We ran BEEF-vdW on UPtAs [P63/mmc] and found that its unit cell volume is 253.8 Å³ and its number of formula units Z is 4. We ran EAM (force field) on TaZr₅ [P6̄2m, No. 189] and found that its unit cell volume is 134.2 Å³, its number of atoms in the cell is 6 and its volume per atom is 22.36 Å³. We ran HSEsol on GaTiSc₂ [P4/mmm, No. 123] and found that its unit cell volume is 76.99 Å³ and its number of formula units Z is 1. When AlHf₂ [I4/mcm, No. 140] is calculated with SevenNet-l3i5 (machine-learned potential), the unit cell volume is 245.2 Å³ and the number of atoms in the cell is 12.